DFT results

Formula & Symmetry & System & Functional & Result \\
\hline
tetragonal platinum(II) sulfide & - & -4.5% (001) biaxial strain, out-of-plane dimension fixed & r²SCAN & mean distance to the nearest neighbour 2.263 Å; shortest distance from S to its first shell of neighbours 2.263 Å; longest distance from S to its first shell of neighbours 2.263 Å \\
TiSi (titanium monosilicide) & - & (010)-oriented slab, around 8 angstroms thick, outermost titanium swapped out for molybdenum & PBE & mean distance to the nearest neighbour 2.641 Å; height between the outermost atoms 6.356 Å; distance from a replaced site to the nearest atom of the rest of the film 2.641 Å \\
ScY2GaN4 & R-3m & on the lattice of ScIn2GaN4 & PBEsol & mean distance to the nearest neighbour 2.223 Å; mean distance from the Y site to its 6 nearest neighbours 2.315 Å \\
strontiofluorite (strontium fluoride) & - & -3.6% (001) biaxial strain, out-of-plane dimension fixed & PBEsol & mean distance to the nearest neighbour 2.438 Å; shortest distance from Sr to its first shell of neighbours 2.438 Å; longest distance from Sr to its first shell of neighbours 2.438 Å \\